DFT results

Compound  Space group  Theory  Remark  Result
Ni6Y3N  Cm, no. 8  r2SCAN  the magnetic order is undecided  magnetic moment 1.89 μB per formula unit
NpHCl5  C2/c, no. 15  r2SCAN+rVV10  -  magnetic moment per formula unit 3.00 μB
SnCuAc3O7  P63, no. 173  r2SCAN  -  net moment per formula unit 0.00 μB
cubic perovskite RuSrO3  -  PBEsol  -  total spin moment 1.46 μB/formula unit
Cs3Al7O12  R3m  r2SCAN  -  total magnetic moment 0.00 μB per formula unit
TaNi2Pd  P4/nmm  r2SCAN  -  total spin moment 0.00 μB per formula unit
Cd2Gd5Sb6  Pbam, no. 55  PBE+U  another spin order may be lower  magnetic moment 35.91 μB/formula unit
CdV2Cl6  C2/m, no. 12  HSE06+D3(BJ)  not the ground state  net moment 6.00 μB/formula unit